DFT results

compound & symmetry & case & lab value & functional & remark & result \\
\hline
tetragonal BSi2Sb & I-42d, tetragonal & - & - & r²SCAN & - & volume 19 Å³ per atom \\
tetragonal LaVSn & P4/nmm, tetragonal & - & - & r²SCAN & - & electrons per atom (filled shells, Sn 5s) 1.4; band centre from the Fermi level (filled shells, Sn 5s) -7.55 eV; electrons per atom (filled shells, Sn 5p) 3.2; band centre from the Fermi level (filled shells, Sn 5p) -2.16 eV \\
4H-germanium & - & +3.6% biaxial strain in the (11-20) plane & - & GGA-PBEsol & - & lowest optical phonon at the zone centre (negative if imaginary) 47.46 cm⁻¹ \\
rhombohedral manganese(IV) sulfate & R3, rhombohedral & - & - & r²SCAN+U shifted to the HSE06 gap & - & theoretical onset above band gap 0.04 eV; onset of direct absorption at 10 per μm 1.90 eV; direct absorption at 589 nm 15 per μm; efficiency of an ideal solar cell 0.5 μm thick by direct absorption 25.1 % \\
BaRaCaSeO6 & F-43m & - & - & PBEsol+D3(BJ) & - & static dielectric constant 15 \\
orthorhombic erbium disilicide & Cmcm, orthorhombic & - & - & r²SCAN & metallic, and in good metals electrons carry most of the heat & bulk over shear modulus 1.54; longitudinal sound speed 5.16 km/s; transverse sound speed 3.04 km/s; mean sound speed 3.37 km/s; Debye temperature 373 K; minimum lattice thermal conductivity 0.86 W/(m K) \\
trigonal Cs3Ca2MgCl9 & P-3m1, trigonal & - & - & r²SCAN+rVV10 & - & electrons per atom (filled shells, Cs 5p) 6.0; band centre from the valence band top (filled shells, Cs 5p) -5.80 eV; electrons per atom (filled shells, Cl 3p) 5.8; band centre from the valence band top (filled shells, Cl 3p) -1.09 eV \\
tetragonal SrRuIrGe2 & I-4m2, tetragonal & - & - & r²SCAN & - & colour CIELAB (L*) 71; colour CIELAB (a*) 4; colour CIELAB (b*) 3; colour CIELAB (C*) 5 \\
CuNiSbSe3 & P212121 & - & - & r²SCAN & - & electron density of states mass 0.78 m_e; effective density of conduction states at 300 K 1.7e+19 per cm³; distance to the next conduction band 0.27 eV; hole mass 0.87 m_e; hole density of states mass 2.7 m_e; effective density of valence states at 300 K 1.1e+20 per cm³ \\
Yb2MgSe4 & Fd-3m & - & - & r²SCAN+rVV10 & - & net magnetic moment 0.0 μB per atom \\
orthorhombic In3BiTe4 & Pmmn, orthorhombic & In-site Pb (site 2 of 2), 1 in 12 & - & PET-OMAD-S (machine-learned potential) & - & substitution energy -0.1 eV \\
tetragonal YHfZr2N & P4/mmm, tetragonal & - & - & PET-MAD-S 1.6 (machine-learned potential) & - & elastic constant C44 75.69 GPa; Poisson's ratio (Hill average) 0.270; longitudinal speed of sound in a polycrystal 4.869 km/s; transverse speed of sound in a polycrystal 2.733 km/s; elastic Debye temperature 334.7 K \\
monoclinic Sr2UO5 & P21/c, monoclinic & - & - & r²SCAN & - & volume 16 Å³ per atom \\
hexagonal SrPd6Ge4 & P-6m2, hexagonal & - & - & r²SCAN & - & mean Bader basin volume (Sr) 17.2 Å³; mean Bader basin volume (Pd) 17.7 Å³; mean Bader basin volume (Ge) 15.4 Å³ \\
tetragonal AgLaOS(001)/cubic BaSnO3(100) junction & - & - & - & r²SCAN+rVV10 & - & work of separation 1.48 J/m²; shortest distance across 2.53 Å; interface dipole -1.19 eV \\
orthorhombic Gd2Cu2Tl & Cmmm, orthorhombic & - & - & r²SCAN & - & field gradient Vzz (Gd) -1.51 ×10²¹ V/m²; field gradient's asymmetry (Gd) 0.18; quadrupole coupling size (Gd) 46.4 MHz; highest NQR line (Gd) 23.3 MHz; field gradient Vzz (Cu) 5.77 ×10²¹ V/m²; field gradient's asymmetry (Cu) 0.26 \\
cubic gadolinium metal & Fm-3m, cubic & - & - & r²SCAN & - & interband ε2 (0.5 eV) 32; interband ε2 (0.75 eV) 24; interband ε2 (1 eV) 21; interband ε2 (1.25 eV) 24; interband ε2 (1.5 eV) 18; interband ε2 (2 eV) 14 \\
TaRh2Zn & I4/mmm & - & - & r²SCAN & - & nearest neighbours (Rh–Zn) 2.68 Å; nearest neighbours (Ta–Rh) 2.68 Å \\
trigonal lanthanum trifluoride & P-3c1, trigonal & - & refractive index = 1.601 (single crystal, at 632.8 nm, 300 K) & r²SCAN shifted to the HSE06 gap & - & refractive index at long wavelengths 1.59; electronic permittivity 2.51; refractive index at 589 nm 1.59; birefringence at long wavelengths 0.002; birefringence at 589 nm 0.002; Abbe number 110 \\
CdZnS2 & Pmn21 & - & - & r²SCAN & without LO-TO splitting & highest zone-center phonon frequency 321 cm⁻¹ \\
Sr4Co6WO16 & Fmm2 & - & - & r²SCAN & - & largest spin moment on one atom 2.730 μB \\
tetragonal MnNi4 & I4/m, tetragonal & - & - & r²SCAN & - & transverse speed of sound in a polycrystal 3.231 km/s; elastic Debye temperature 481.0 K \\
monoclinic BiCuO2 & P21/m, monoclinic & at 600 K & - & r²SCAN+rVV10 & - & lattice thermal conductivity 2.6 W/(m K); isotopically pure lattice thermal conductivity 2.6 W/(m K); lattice thermal conductivity in 100 nm grains 2.0 W/(m K); lattice thermal diffusivity 1.0 mm²/s; isochoric heat capacity 2.51 MJ/(m³ K); heat capacity weighted anharmonic linewidth percent of frequency 7.5 \\
I4/mmm ZrH2(101) on I-4 ZnAl2Te4(100) & - & - & - & r²SCAN+rVV10 with HSE06 band edges & this method failed a lab check: a barrier's change between two metals on one substrate & electron barrier 1.04 eV; hole barrier 1.16 eV \\